Calculated properties

Tl2CoBr4 [P21/m] / r²SCAN+U+rVV10 / unit cell volume (14 atoms) 444.6 Å³ / volume per atom 31.76 Å³
ZnCaPH [P6₃mc] / HSE06 / volume of the conventional unit cell (8 atoms) 134.7 Å³ / volume per atom 16.84 Å³
IrTeF [P3m1] / rev-vdW-DF2 / unit cell volume (3 atoms) 55.93 Å³
GaZn₁₆Ge₁₅N₃₂ [P1] / r²SCAN / unit cell volume 727.0 Å³ / number of atoms in the cell 64
CoCrMn₃Ge₃ [P6₃22] / PBEsol / volume of the conventional unit cell 206.0 Å³ / number of formula units Z 2
In5AlP4Sb2 [P3m1] / PBEsol / conventional cell volume (Z = 1) 328.0 Å³ / volume per atom 27.33 Å³
Pd₂Pt₄Si₃ [Amm2] / PBE / conventional cell volume (18 atoms) 264.9 Å³
TaSi₅C₆ [P3m1] / r²SCAN / unit-cell volume 131.8 Å³ / number of formula units Z 1 / volume per atom 10.98 Å³
Al₂Zn₅S₈ [I4̄m2] / r²SCAN / unit cell volume 602.1 Å³ / number of formula units Z 2 / volume per atom 20.07 Å³
Ga₃IrRu₂Zr₃ [P6̄2m] / r²SCAN / unit cell volume (9 atoms) 152.5 Å³
SnCaGe₂ [P4/mmm] / PET-OMAD-S (machine-learned potential) / unit cell volume 86.31 Å³ / number of formula units Z 1 / volume per atom 21.58 Å³
GaN [P63/mmc] / rev-vdW-DF2 / unit cell volume 63.27 Å³ / number of atoms in the cell 4 / volume per atom 15.82 Å³
GaBPSb [R3m] / PBEsol / unit cell volume (hexagonal axes) 214.2 Å³ / number of formula units Z 3
Mg₂Li [P3̄m1] / PBEsol / unit cell volume 129.9 Å³ / number of atoms in the cell 6
Al₃Ga₂Sb₅ [Cm] / PET-OMAD-S (machine-learned potential) / cell volume V (20 atoms) 577.7 Å³
RhLa₃C₄ [Immm] / r²SCAN+rVV10 / cell volume V (Z = 2) 258.1 Å³
AlTi₄SiN₂ [P6̄m2] / r²SCAN / conventional cell volume (8 atoms) 101.2 Å³ / volume per atom 12.65 Å³
SnCs₂P₂Se₆ [P2₁/c] / AM05 / unit cell volume 1536 Å³ / number of formula units Z 4
Ag2ZnCl6 [C222] / r²SCAN+rVV10 / volume of the conventional unit cell (18 atoms) 418.9 Å³
half-Heusler SnPdTi [F4̄3m] / r²SCAN+rVV10 / volume of the conventional unit cell 232.6 Å³ / number of formula units Z 4
silver orthoborate [R3̄c] / PBE / unit cell volume (hexagonal axes, 84 atoms) 1211 Å³
Y₆Se₃S₂ [C2/m] / r²SCAN / cell volume (Z = 2) 531.1 Å³ / volume per atom 24.14 Å³
Y2ScCu3 [P4/mmm] / SevenNet-l3i5 (machine-learned potential) / cell volume V 118.2 Å³ / number of atoms in the cell 6
InAuSc₂ [P4/mmm] / optB88-vdW / volume of the unit cell 84.29 Å³ / number of atoms in the cell 4
Co₅Ge₂Si₃ [C2/m] / r²SCAN (remark: doubtful: it relaxed to a cell whose proportions differ from the given one's by over 8%) / conventional cell volume 224.3 Å³ / number of formula units Z 2 / volume per atom 11.21 Å³
TaNb2Mo3 [P4/mmm] / SevenNet-0 (machine-learned potential) / volume of the conventional unit cell (6 atoms) 101.9 Å³
chromium(III) oxide [Pn3̄m] / r²SCAN+U / cell volume (Z = 2) 101.3 Å³
Zn₂Mg₃Se₅ [I4̄m2] / LDA / cell volume V (20 atoms) 484.0 Å³ / volume per atom 24.20 Å³
Zn₂GeSiN₄ [I4̄] / r²SCAN / unit cell volume 172.6 Å³ / number of formula units Z 2 / volume per atom 10.79 Å³
GaAl₃Fe₂ [C2] / SevenNet-0 (machine-learned potential) / unit-cell volume 155.4 Å³ / number of atoms in the cell 12
HgNaPS₄ [I4̄] / PBEsol / volume of the unit cell 369.7 Å³ / number of atoms in the cell 14
ZnIr₃ [I4/mmm] / r²SCAN+SOC / conventional cell volume 112.0 Å³ / number of atoms in the cell 8